Simulation summary

* Cu2Pd3O8 [C2/m]: r2SCAN meta-GGA electron density of states mass 8.0 m_e, effective density of conduction states at 300 K 5.6e+20 per cm³, distance to the next conduction band of its spin 0.40 eV, hole mass 3.5 m_e, hole density of states mass 4.3 m_e, effective density of valence states at 300 K 2.2e+20 per cm³
* LiCoTiSe3 [P21/m]: r2SCAN meta-GGA electron density of states mass 2.1 m_e, effective density of conduction states at 300 K 7.8e+19 per cm³, distance to the next conduction band of its spin 0.03 eV, hole mass 1.4 m_e, hole density of states mass 3.1 m_e, effective density of valence states at 300 K 1.3e+20 per cm³
* Rb2RuBr2F4 [P-1]: r2SCAN meta-GGA electron density of states mass 18 m_e, effective density of conduction states at 300 K 1.9e+21 per cm³, distance to the next conduction band of its spin 0.01 eV, hole mass 9.2 m_e, hole density of states mass 8.7 m_e, effective density of valence states at 300 K 6.4e+20 per cm³
* (H3O)C2O2Cl3·5H2O [P-1]: r²SCAN+rVV10 electron density of states mass 15 m_e, effective density of conduction states at 300 K 1.5e+21 per cm³, distance to the next conduction band 0.21 eV, hole mass 27 m_e, hole density of states mass 15 m_e, effective density of valence states at 300 K 1.5e+21 per cm³
* KLiHgSe2 [C2/m]: r²SCAN+rVV10 electron density of states mass 0.21 m_e, effective density of conduction states at 300 K 2.4e+18 per cm³, distance to the next conduction band 1.26 eV, hole mass 1.2 m_e, hole density of states mass 2.4 m_e, effective density of valence states at 300 K 9.6e+19 per cm³
* RuI3Br [P21/m]: r²SCAN+rVV10 electron density of states mass 1.8 m_e, effective density of conduction states at 300 K 5.8e+19 per cm³, distance to the next conduction band of its spin 0.00 eV, hole mass 2.0 m_e, hole density of states mass 3.2 m_e, effective density of valence states at 300 K 1.4e+20 per cm³
* CdZn2F6 [C2/m]: r2SCAN meta-GGA electron density of states mass 0.47 m_e, effective density of conduction states at 300 K 8.2e+18 per cm³, distance to the next conduction band 3.93 eV, hole mass 3.6 m_e, hole density of states mass 10 m_e, effective density of valence states at 300 K 8.5e+20 per cm³
* SrY2Te4 [Pnma]: r²SCAN+rVV10 electron density of states mass 0.58 m_e, effective density of conduction states at 300 K 1.1e+19 per cm³, distance to the next conduction band 0.15 eV, hole mass 0.55 m_e, hole density of states mass 0.88 m_e, effective density of valence states at 300 K 2.1e+19 per cm³
* Rb2BaUTe4 [P2/m]: r²SCAN+rVV10 electron density of states mass 4.5 m_e, effective density of conduction states at 300 K 2.4e+20 per cm³, distance to the next conduction band of its spin 0.29 eV, hole mass 1.5 m_e, hole density of states mass 3.0 m_e, effective density of valence states at 300 K 1.3e+20 per cm³
* La2(C4O4)(SO4)2·4H2O [P21/c]: r²SCAN+rVV10 electron density of states mass 12 m_e, effective density of conduction states at 300 K 9.8e+20 per cm³, distance to the next conduction band 0.00 eV, hole mass 12 m_e, hole density of states mass 7.7 m_e, effective density of valence states at 300 K 5.4e+20 per cm³
* Al2SeS2 [I41md]: r²SCAN+rVV10 electron density of states mass 0.39 m_e, effective density of conduction states at 300 K 6e+18 per cm³, distance to the next conduction band 0.80 eV, hole mass 2.8 m_e, hole density of states mass 7.7 m_e, effective density of valence states at 300 K 5.3e+20 per cm³
* K3Cu2PdF9 [P4/mmm]: r2SCAN meta-GGA electron density of states mass 3.8 m_e, effective density of conduction states at 300 K 1.9e+20 per cm³, distance to the next conduction band of its spin 0.24 eV, hole mass 1.5 m_e, hole density of states mass 3.7 m_e, effective density of valence states at 300 K 1.8e+20 per cm³
* C14H11ClN2OS [P-1]: r²SCAN+rVV10 electron density of states mass 5.9 m_e, effective density of conduction states at 300 K 3.6e+20 per cm³, distance to the next conduction band 0.17 eV, hole mass 5.8 m_e, hole density of states mass 9.5 m_e, effective density of valence states at 300 K 7.4e+20 per cm³
* Ag2TiSiO5 [P4/nmm]: r2SCAN meta-GGA electron density of states mass 0.55 m_e, effective density of conduction states at 300 K 1e+19 per cm³, distance to the next conduction band 0.86 eV, hole mass 1.3 m_e, hole density of states mass 1.3 m_e, effective density of valence states at 300 K 3.7e+19 per cm³
* Na7Al3O8 [P-1]: r2SCAN meta-GGA electron density of states mass 0.44 m_e, effective density of conduction states at 300 K 7.3e+18 per cm³, distance to the next conduction band 1.51 eV, hole mass 24 m_e, hole density of states mass 17 m_e, effective density of valence states at 300 K 1.7e+21 per cm³
* GeSi7O16 [P3121]: r2SCAN meta-GGA electron density of states mass 0.57 m_e, effective density of conduction states at 300 K 1.1e+19 per cm³, distance to the next conduction band 1.01 eV, hole mass 15 m_e, hole density of states mass 12 m_e, effective density of valence states at 300 K 1.1e+21 per cm³
* platinum diphosphide (PtP2) [Pnnm]: r2SCAN meta-GGA electron density of states mass 0.54 m_e, effective density of conduction states at 300 K 1e+19 per cm³, distance to the next conduction band 0.00 eV, hole mass 0.21 m_e, hole density of states mass 0.39 m_e, effective density of valence states at 300 K 6.2e+18 per cm³
* GaSn4Sb5 [R3m]: r²SCAN+rVV10 electron density of states mass 1.0 m_e, effective density of conduction states at 300 K 2.6e+19 per cm³, distance to the next conduction band 0.24 eV, hole mass 0.32 m_e, hole density of states mass 1.2 m_e, effective density of valence states at 300 K 3.5e+19 per cm³
* K2PbSeS [P21/m]: r²SCAN+rVV10 electron density of states mass 1.6 m_e, effective density of conduction states at 300 K 5.1e+19 per cm³, distance to the next conduction band 0.97 eV, hole mass 1.0 m_e, hole density of states mass 2.3 m_e, effective density of valence states at 300 K 9e+19 per cm³
* Na5Ca2Al(PO4)4 [Cc]: r2SCAN meta-GGA electron density of states mass 0.52 m_e, effective density of conduction states at 300 K 9.4e+18 per cm³, distance to the next conduction band 1.56 eV, hole mass 8.0 m_e, hole density of states mass 5.8 m_e, effective density of valence states at 300 K 3.5e+20 per cm³
* Cd6TiO8 [Fm-3m]: r2SCAN meta-GGA electron density of states mass 0.23 m_e, effective density of conduction states at 300 K 2.8e+18 per cm³, distance to the next conduction band 2.18 eV, hole mass 1.0 m_e, hole density of states mass 3.1 m_e, effective density of valence states at 300 K 1.3e+20 per cm³
* Na2Am(CO3)(PO4) [P21/m]: r2SCAN meta-GGA electron density of states mass 8.3 m_e, effective density of conduction states at 300 K 6e+20 per cm³, distance to the next conduction band of its spin 0.00 eV, distance to the conduction bottom of the other spin 2.30 eV, hole mass 5.5 m_e, hole density of states mass 4.9 m_e
* strontium gallate (SrGa2O4) [P21/c]: r2SCAN meta-GGA electron density of states mass 0.37 m_e, effective density of conduction states at 300 K 5.7e+18 per cm³, distance to the next conduction band 1.56 eV, hole density of states mass 21 m_e, effective density of valence states at 300 K 2.4e+21 per cm³, distance to the next valence band 0.00 eV
* FeNb3(PO4)6 [R3]: r²SCAN+U electron density of states mass 15 m_e, effective density of conduction states at 300 K 1.5e+21 per cm³, distance to the next conduction band of its spin 0.00 eV, distance to the conduction bottom of the other spin 0.16 eV, hole mass 9.5 m_e, hole density of states mass 13 m_e